With r2SCAN, we obtain for ε-tantalum(III) nitride (TaN) in P-62m, no. 189 an isochoric heat capacity (50 K) of 5.0 J/(mol K), an isochoric heat capacity (100 K) of 15.4 J/(mol K), an isochoric heat capacity (200 K) of 27.6 J/(mol K), an isochoric heat capacity (298 K) of 35.8 J/(mol K), an isochoric heat capacity (600 K) of 45.4 J/(mol K) and an isochoric heat capacity (1000 K) of 48.2 J/(mol K). Measurements on TaN (P-62m) find a heat capacity of 41 J/(mol K) (ε, hexagonal). Calculations on gamma-TiCu in P4/nmm with r2SCAN yield an isochoric heat capacity (50 K) of 10.0 J/(mol K), an isochoric heat capacity (100 K) of 27.6 J/(mol K), an isochoric heat capacity (200 K) of 42.0 J/(mol K), an isochoric heat capacity (298 K) of 46.0 J/(mol K), an isochoric heat capacity (600 K) of 49.0 J/(mol K) and an isochoric heat capacity (1000 K) of 49.6 J/(mol K). Calculations on CuSm₂RbSe₄ in Cmcm, no. 63 with r2SCAN+rVV10 yield an isochoric heat capacity (50 K) of 88.0 J/(mol K), an isochoric heat capacity (100 K) of 153.6 J/(mol K), an isochoric heat capacity (200 K) of 185.6 J/(mol K), an isochoric heat capacity (298 K) of 192.8 J/(mol K), an isochoric heat capacity (600 K) of 197.6 J/(mol K) and an isochoric heat capacity (1000 K) of 199.2 J/(mol K). With r2SCAN+U, we obtain for Mg4NiO5 in C2/m an isochoric heat capacity (50 K) of 6 J/(mol K), an isochoric heat capacity (100 K) of 46 J/(mol K), an isochoric heat capacity (200 K) of 138 J/(mol K), an isochoric heat capacity (298 K) of 186 J/(mol K), an isochoric heat capacity (600 K) of 231 J/(mol K) and an isochoric heat capacity (1000 K) of 243 J/(mol K). Calculations on CuBaP₂O₇ in P-1, no. 2 with r2SCAN yield an isochoric heat capacity (50 K) of 37 J/(mol K), an isochoric heat capacity (100 K) of 85 J/(mol K), an isochoric heat capacity (200 K) of 146 J/(mol K), an isochoric heat capacity (298 K) of 184 J/(mol K), an isochoric heat capacity (600 K) of 239 J/(mol K) and an isochoric heat capacity (1000 K) of 260 J/(mol K). With r2SCAN+rVV10, we obtain for C₂H₆O₂ in P2₁2₁2₁, no. 19 an isochoric heat capacity (50 K) of 20 J/(mol K), an isochoric heat capacity (100 K) of 41 J/(mol K), an isochoric heat capacity (200 K) of 63 J/(mol K), an isochoric heat capacity (298 K) of 83 J/(mol K), an isochoric heat capacity (600 K) of 140 J/(mol K) and an isochoric heat capacity (1000 K) of 183 J/(mol K). With r2SCAN, we obtain for GaZnAgF₆ in P-31c, no. 163 an isochoric heat capacity (50 K) of 49.5 J/(mol K), an isochoric heat capacity (100 K) of 100.8 J/(mol K), an isochoric heat capacity (200 K) of 164.7 J/(mol K), an isochoric heat capacity (298 K) of 191.7 J/(mol K), an isochoric heat capacity (600 K) of 215.1 J/(mol K) and an isochoric heat capacity (1000 K) of 221.4 J/(mol K). Calculations on Sr₃SiP₄ in Pnma, no. 62 with r2SCAN yield an isochoric heat capacity (50 K) of 52.0 J/(mol K), an isochoric heat capacity (100 K) of 112.8 J/(mol K), an isochoric heat capacity (200 K) of 164.0 J/(mol K), an isochoric heat capacity (298 K) of 180.8 J/(mol K), an isochoric heat capacity (600 K) of 194.4 J/(mol K) and an isochoric heat capacity (1000 K) of 197.6 J/(mol K). With r2SCAN, we obtain for Bi₂LaLi₃ in P-3m1, no. 164 an isochoric heat capacity (50 K) of 54.6 J/(mol K), an isochoric heat capacity (100 K) of 93.0 J/(mol K), an isochoric heat capacity (200 K) of 127.2 J/(mol K), an isochoric heat capacity (298 K) of 138.0 J/(mol K), an isochoric heat capacity (600 K) of 146.4 J/(mol K) and an isochoric heat capacity (1000 K) of 148.8 J/(mol K). With r2SCAN, we obtain for double perovskite InSr₂SbO₆ an isochoric heat capacity (50 K) of 37 J/(mol K), an isochoric heat capacity (100 K) of 97 J/(mol K), an isochoric heat capacity (200 K) of 168 J/(mol K), an isochoric heat capacity (298 K) of 201 J/(mol K), an isochoric heat capacity (600 K) of 235 J/(mol K) and an isochoric heat capacity (1000 K) of 244 J/(mol K). With r2SCAN, we obtain for Li4WO5 in P-1 an isochoric heat capacity (50 K) of 16 J/(mol K), an isochoric heat capacity (100 K) of 58 J/(mol K), an isochoric heat capacity (200 K) of 140 J/(mol K), an isochoric heat capacity (298 K) of 184 J/(mol K), an isochoric heat capacity (600 K) of 229 J/(mol K) and an isochoric heat capacity (1000 K) of 242 J/(mol K). With r2SCAN, we obtain for OsCsF₈ in P4/nmm, no. 129 an isochoric heat capacity (50 K) of 70 J/(mol K), an isochoric heat capacity (100 K) of 100 J/(mol K), an isochoric heat capacity (200 K) of 162 J/(mol K), an isochoric heat capacity (298 K) of 198 J/(mol K), an isochoric heat capacity (600 K) of 234 J/(mol K) and an isochoric heat capacity (1000 K) of 244 J/(mol K).